Simulation summary

| compound | space group | method | result |
|---|---|---|---|
| gallane (GaH3) | Fd-3m | GGA-PBEsol | unit cell volume 779.6 Å³; number of atoms in the cell 64 |
| MoZrN2 | P-6 | GGA-PBEsol | unit cell volume (Z = 3) 137.3 Å³ |
| lutetium niobate (LuNbO4) | Cmmm | SevenNet-0 (machine-learned potential) | unit cell volume (12 atoms) 157.6 Å³ |
| Rb3KS2 | P-4m2 | WC | unit cell volume 221.3 Å³; number of formula units Z 1; volume per atom 36.88 Å³ |
| Cd2SeS | P-4m2 | Stillinger-Weber (force field) | unit cell volume (4 atoms) 104.9 Å³ |
| AgLuH2 | P4mm | r²SCAN | unit cell volume 52.04 Å³; number of formula units Z 1; volume per atom 13.01 Å³ |
| Al4Cu | I4/m | r²SCAN | unit cell volume (10 atoms) 149.8 Å³ |
| Ti2TaSn | Cmcm | GGA-PBEsol | unit cell volume (16 atoms) 279.4 Å³ |
| MnSr2S4 | I4/mmm | PET-OMat-S (machine-learned potential) | unit cell volume 321.0 Å³; number of formula units Z 2 |
| Na3Mg2SbS6 | C2/m | r²SCAN | unit cell volume (Z = 2) 482.2 Å³ |
| InRu3Zr2 | P4/mmm | HSE | unit cell volume (6 atoms) 101.0 Å³; volume per atom 16.84 Å³ |
| CuLi2Br3 | P-3m1 | PET-MAD-S 1.6 (machine-learned potential) | unit cell volume 119.9 Å³; number of formula units Z 1 |